Task: estimate the r2SCAN result for Sc₆SnS₄ in Cmcm, no. 63.
Answer: total DOS at the Fermi energy calculated with SOC 0.53 per eV per atom

Q: What does HSE06 give for the point defect Liᵢ in melt-quenched amorphous tellurium-oxygen (33.3 at.% Te and 66.7 at.% O) (remark: this method missed its lab check; a learned potential made the glass; only 2 of 6 sites gave a value)?
A: The σ of the vertical level E − EV over sites, q = 0 → +1 is 0.21 eV.

Task: estimate the PET-OMAD-S (machine-learned potential) result for Ga₅Al₃Sb₂As₆ in Amm2, no. 38.
Answer: volume 24.2 Å³ per atom

Task: estimate the r2SCAN result for Hf₃Pd₄In in P4/mmm, no. 123.
Answer: mean Bader atomic volume of hafnium 13.9 Å3, mean Bader atomic volume of palladium 21.0 Å3 and mean Bader atomic volume of indium 18.5 Å3